Computed values

| crystal | symmetry | system | functional | remark | low-frequency dielectric constant |
|---|---|---|---|---|---|
| HfZr2Se6 | P-3m1, trigonal | - | r²SCAN and r²SCAN+rVV10 | - | 36.2 |
| Cu3In2(PO4)4 | P21/c, monoclinic | - | r²SCAN and HSE06 | - | 7.2 |
| Cd2Mg2SeTe3 | Pmm2, orthorhombic | - | PBEsol | doubtful | 9.6 |
| La3ONS2 | C2/m, monoclinic | - | r2SCAN | - | 17.8 |
| palladium selenate | C2/c, monoclinic | uniaxial strain ∥ [100]: +2.4% | PBEsol | - | 6.3 |
| C40 chromium disilicide | - | - | r2SCAN | - | 53.9 |
| Ge2CN4 | Aea2, orthorhombic | - | PBEsol | - | 8.6 |
| LiNa2BiBr6 | R3, rhombohedral | - | PBEsol | - | 8.4 |